Simulation summary

r²SCAN+rVV10 predicts that P4₂/ncm AuBr(001)/Pnma SrCaGe(001) has a work of separation per unit area of 1.52 J m-2, a d_min (film–substrate) of 2.55 Å and an interface dipole potential of 2.86 eV. r²SCAN+rVV10 predicts that I4/mmm La₂BiO₂(103)/Fm3̄m Rb₂O(111) (remark: this method failed a lab check: work of separation) has a work of separation per unit area of 0.368 J m-2.